Computed values

r²SCAN + spin-orbit coupling predicts that KPbRhO4 [#74] has a valence spin splitting of 0.00 meV, a valence spin splitting coefficient α of 0.00 eV Å, a conduction spin splitting of 0.00 meV and a conduction spin splitting coefficient α of 0.00 eV Å.
HSE12 predicts that the (001) surface of Ni6AuZn5 [P2/m] (18.7 Å film) has a computed band gap of 0.00 eV.
r²SCAN gives TiNbP [#62] an absorption of a small sphere in water (400 to 700 nm) of 13 μm²/μm³ and an absorption of a small sphere in water (700 to 1350 nm) of 4.2 μm²/μm³.
r²SCAN predicts that Cd4OS3 (210) [#215] (remark: perhaps lowered by a distortion) has a surface energy of 0.58 J/m².
r²SCAN gives SmCrS3 [#62] (temperature: 600 K) a frequency below which heat is carried in 100 nm grains (50%) of 72 cm-1 and a frequency below which heat is carried in 100 nm grains (90%) of 219 cm-1.
r²SCAN gives Ca4Au3In [#47] a shear modulus of 23.5 GPa, a Young's modulus of 61.1 GPa, a Poisson ratio of 0.30, a density of 7.31 g/cm³, a hydrostatic bulk modulus of 50.7 GPa and a universal anisotropy index of 0.33.
MS1 gives SbS2 [C2/m] (remark: doubtful: it includes the strain energy of another functional's geometry) a formation energy of -0.16 eV per atom.
r²SCAN+rVV10 predicts that K2NaRuCl6 [#12] has an energy above hull of 22 meV/atom, a cohesive energy of 3.44 eV/atom and a density of 2.79 g/cm³.
r²SCAN gives HfZr9Al2 [P4/mmm] a plasma frequency of 2.89 eV, a rms Fermi velocity of 2.70 ×10⁵ m/s, a resistivity times mean free path of 16.9 ×10⁻¹⁶ Ω m², a lowest plasma frequency of 2.38 eV, a highest plasma frequency of 3.11 eV and a resistivity times mean free path along best axis of 14.4 ×10⁻¹⁶ Ω m².
In experiments on Nb2O5 (phase not stated), the surface ionisation energy is 7.79 eV and the surface electron affinity is 4.33 eV. band alignment in G0W0 (on r²SCAN's bands) predicts that B-Nb2O5 (111) has a surface ionisation energy by G0W0 of 8.34 eV and a surface electron affinity by G0W0 at the most stable face of 4.26 eV.
r²SCAN + spin-orbit coupling gives Cr2Ru3Ir3 [#6] a spin magnetisation of 0.18 T.
r²SCAN+rVV10 gives CoTe [P4/nmm] a net magnetic moment of 0.00 μB per atom.